## orthorhombic Ba<sub>3</sub>MnN<sub>4</sub> (Pbca, #61)
HSE06 results
sizes of the largest moments within atomic spheres (Mn): 0.89 μB

## tetragonal LiCrF<sub>4</sub> (I4<sub>1</sub>md, #109)
HSE06 results
sizes of the largest moments within atomic spheres (Cr): 2.39 μB

## monoclinic SmMnTeO<sub>6</sub> (Cc, #9)
HSE06 results
remark: 4f moments left out
sizes of the largest moments within atomic spheres (Mn): 3.34 μB

## hexagonal Cs<sub>2</sub>OsO<sub>3</sub> (P6<sub>3</sub>/mmc, #194)
HSE06 results
sizes of the largest moments within atomic spheres (Os): 0.72 μB
sizes of the largest moments within atomic spheres (O): 0.18 μB

## triclinic CaAgF<sub>6</sub> (P-1, #2)
HSE06 results
sizes of the largest moments within atomic spheres (Ag): 0.37 μB
sizes of the largest moments within atomic spheres (F): 0.22 μB

## monoclinic CuMnCl<sub>4</sub> (P2/m, #10)
HSE06 results
sizes of the largest moments within atomic spheres (Mn): 4.44 μB
sizes of the largest moments within atomic spheres (Cu): 0.68 μB
sizes of the largest moments within atomic spheres (Cl): 0.11 μB

## rhombohedral Na<sub>3</sub>Cr<sub>3</sub>GeO<sub>8</sub> (R-3m, #166)
HSE06 results
sizes of the largest moments within atomic spheres (Cr): 2.47 μB

## cubic Cs<sub>2</sub>CaMnF<sub>6</sub> (Fm-3m, #225)
HSE06 results
sizes of the largest moments within atomic spheres (Mn): 4.31 μB

## Ag5CrCl8 (Cmmm)
HSE06 results
sizes of the largest moments within atomic spheres (Cr): 2.79 μB

## tetragonal CaMn<sub>2</sub>F<sub>6</sub> (P4<sub>2</sub>/mnm, #136)
HSE06 results
sizes of the largest moments within atomic spheres (Mn): 4.28 μB

## monoclinic Na<sub>2</sub>CuNiF<sub>6</sub> (P2<sub>1</sub>/c, #14)
HSE06 results
sizes of the largest moments within atomic spheres (Ni): 1.74 μB
sizes of the largest moments within atomic spheres (Cu): 0.82 μB

## BaPrMn2O6 (P4/mmm)
HSE06 results
remark: 4f moments left out
sizes of the largest moments within atomic spheres (Mn): 3.14 μB